DFT results

formula, symmetry, method, energy above the convex hull [meV atom⁻¹], cohesive energy Ec [eV/atom], D_calc [g/cm³], heat of formation with spin-orbit effects included [eV/atom]
ordered RaBr0.5Cl1.5, "P-4m2, #115", r2SCAN+rVV10, 45, 4.29, 4.88, -2.825